First-principles data

## Sr15LaCr15PaO64 (P-4, No. 81)
DFT-r2SCAN results
magnetic moment: 0.00 μB/formula unit